First-principles data

compound, space group, system, lab value, method, remark, result
Hf2Ni2Ga, Cmmm, -, -, DFT (r2SCAN), -, ε2^inter(0.5 eV) 64; ε2^inter(0.75 eV) 45; ε2^inter(1 eV) 32; ε2^inter(1.25 eV) 28; ε2^inter(1.5 eV) 19; ε2^inter(2 eV) 15
Tl2CeF6, No. 71, -, -, DFT (r2SCAN), -, mean Tl Bader volume 29.2 Å^3; mean Ce Bader volume 15.1 Å^3; mean F Bader volume 15.0 Å^3
Fm-3m Co2MnSi(111) on R-3c Al2O3(0001), -, -, -, r²SCAN+rVV10, this method failed a lab check: work of separation, work of separation per unit area 1.83 J/m2
La2Rh3Al9, No. 15, -, -, DFT (r2SCAN), -, Drude plasma frequency 2.93 eV; Fermi velocity vF (rms) 3.85 ×10⁵ m/s; figure of merit ρ0λ 23.6 ×10⁻¹⁶ Ω m²; lowest Drude plasma frequency 2.17 eV; highest plasma frequency ωp in any direction 3.42 eV; product of bulk resistivity and mean free path (ρ0λ) along the optimal axis 18.1 ×10⁻¹⁶ Ω m²
C3H10Cu2N14, No. 2, -, -, r²SCAN+rVV10, -, C24 0.1 GPa; C25 -1.2 GPa; C26 -1.5 GPa; C34 2.9 GPa; C35 -1.2 GPa; C36 -0.6 GPa
ZnIn2SeS3, No. 10, -, -, r²SCAN+rVV10, -, mean Zn Bader volume 14.0 Å^3; mean In Bader volume 17.2 Å^3; mean Se Bader volume 33.3 Å^3; mean S Bader volume 28.2 Å^3
TlSe-type In0.5Ga0.5Se, No. 140, P4/ncc before relaxation, -, DFT (r2SCAN), -, formation energy per atom -0.6 eV/atom
AgHf2S4, No. 227, -, -, DFT (r2SCAN), -, electric field gradient Vzz at Ag 0.00 ×10²¹ V/m²; electric field gradient Vzz at Hf 0.67 ×10²¹ V/m²; hafnium electric field gradient (EFG) asymmetry parameter 0.00; magnitude of the Hf quadrupole coupling constant 54.9 MHz; highest Hf NQR frequency 11.8 MHz; electric field gradient Vzz at S 1.70 ×10²¹ V/m²
Nb2Ni3Zn, No. 69, -, -, DFT (r2SCAN), -, electric field gradient Vzz at Zn 4.66 ×10²¹ V/m²; zinc electric field gradient (EFG) asymmetry parameter 0.02; magnitude of the Zn quadrupole coupling constant 13.8 MHz; highest Zn NQR frequency 4.13 MHz
V4W4Mo, No. 139, -, -, DFT (r2SCAN), -, average net Bader charge per V atom 0.51 e; average net Bader charge per W atom -0.49 e; average net Bader charge per Mo atom -0.08 e
VO2F, Cc, at 300 K, -, DFT (r2SCAN), -, median heat-carrier MFP 6.3 nm; median group velocity vg of the heat carriers 3.2 km s⁻¹; median lifetime of the phonons responsible for heat conduction 2.0 ps
VTa4HfC6, No. 164, -, -, DFT (r2SCAN), -, density of states within about 0.4 eV of the Fermi energy 0.340 states/eV per atom
Ca(PF6)F, No. 2, -, -, DFT (r2SCAN), -, highest phonon frequency ω_max 965 1/cm; highest LO phonon frequency at Γ 965 1/cm; first moment of the normalized phonon density of states 386 1/cm; Debye temperature ΘD based on the mean phonon frequency ⟨ω⟩ 740 K; largest phonon band gap 144 1/cm; E_ZPE 71.7 meV atom⁻¹
NaCaInBr6, No. 163, -, -, r²SCAN+rVV10, -, number of electrons in occupied 5s states per In atom 0.9; band center ε_5s − E_VBM of occupied In states -5.51 eV; number of electrons in occupied 5p states per In atom 1.5; number of electrons in occupied 4p states per Br atom 5.5; band center ε_4p − E_VBM of occupied Br states -1.24 eV
ScNiCuAl, No. 216, -, -, DFT (r2SCAN), -, average net Bader charge per Sc atom 1.51 e; average net Bader charge per Ni atom -1.42 e; average net Bader charge per Cu atom -1.11 e; average net Bader charge per Al atom 1.02 e
glaserite-type K3YV2O8, -, n-type conduction, -, HSE06+SOC, -, thermopower at 900 K for a doping level of 1e+18 cm⁻³ -762 μV K⁻¹; thermopower at 900 K for a doping level of 1e+19 cm⁻³ -564 μV K⁻¹; thermopower at 900 K for a doping level of 1e+20 cm⁻³ -366 μV K⁻¹; thermopower at 900 K for a doping level of 1e+21 cm⁻³ -178 μV K⁻¹
Mg2GeO4, Fd-3m, -, "density = 4.389 g/cm³ (spinel, single crystal, 298 K)", DFT (r2SCAN), -, calculated density 4.39 g/cm³; energy relative to competing phases -20 meV atom⁻¹; crystal binding energy relative to isolated atoms 5.22 eV/atom
Rb2CdHf3O8, No. 160, -, -, r²SCAN+SOC, -, r²SCAN energy gap with spin-orbit interaction 3.86 eV
Sb_Si at the PdSi(001)/Si(111) interface, -, 1.3×10¹⁴ atoms/cm², -, hybrid DFT (HSE06), an idealized interface; the same calculation in r2SCAN failed its lab check, "E(Si site, interior of Si) − E(main interface site) 1.05 eV; energy for Si-site substitution in the third atomic layer of Si with respect to the main interfacial site 0.51 eV; energy change on moving the impurity from the main interface site to the Si site in the first atomic layer of PdSi 0.00 eV; dopant energy on the Si sublattice deep inside PdSi, relative to the primary interface site 0.77 eV"
CaGa2Te4, No. 97, -, -, r²SCAN+rVV10 and r²SCAN, -, Froehlich coupling parameter of the electron polaron 0.559; polaron binding energy for electrons 11 meV; electron polaron mass 0.22 m0; αh 0.824; Eb (hole polaron) 17 meV; m_pol (holes) 0.35 m0
Ba4RhAgZn2, P-6m2, -, -, DFT (r2SCAN), -, λep 0.26; percentage of the electron-phonon coupling constant λ from the three lowest branches 25 %; superconducting critical temperature Tc 0.00 K; superconducting Tc from anisotropic theory 0.00 K; renormalized Sommerfeld coefficient γ0(1 + λep) 13 mJ/(K² mol of formula units); total density of states at EF (spin up + spin down) 0.56 per eV per atom
Sr2CuAu3Al4, No. 115, -, -, DFT (r2SCAN), -, magnitude of the Cu quadrupole coupling constant 5.94 MHz; highest Cu NQR frequency 2.97 MHz
Sm2CoGa8, No. 123, -, -, DFT (r2SCAN), -, average net Bader charge per Sm atom 1.28 e; average net Bader charge per Co atom -0.54 e; average net Bader charge per Ga atom -0.25 e
Ca2Pd5Sn3, No. 36, -, -, DFT (r2SCAN), -, D(EF) with spin-orbit interaction 0.37 per eV per atom